r2SCAN gives Fe4Pt3Pd (Pmmm) a volume of the conventional unit cell of 110.8 Å³, a number of formula units Z of 1 and a volume per atom of 13.85 Å³.

PBEsol predicts that rock-salt HfN (Fm-3m) has a unit cell volume of 90.52 Å³ and a number of atoms in the cell of 8.

PET-OMat-S (machine-learned potential) predicts that SrCaNI (P6_3mc) has a conventional cell volume of 202.0 Å³ and a number of atoms in the cell of 8.

r2SCAN+rVV10 gives MgAl3NOF12 (Pmm2) a cell volume V of 205.4 Å³ and a number of formula units Z of 1.

r2SCAN gives Rb2Ga2Se3S (P1) a cell volume of 251.8 Å³ and a number of formula units Z of 1.

r2SCAN gives La2CoSi2 (C2/m) a unit cell volume of 454.8 Å³, a number of atoms in the cell of 20 and a volume per atom of 22.74 Å³.

r2SCAN gives MgCuAl3 (P2_1/m) a unit cell volume of 160.1 Å³, a number of formula units Z of 2 and a volume per atom of 16.01 Å³.

r2SCAN predicts that Ca2ScNbO6 (P2_1/c) has a unit cell volume (20 atoms) of 243.4 Å³.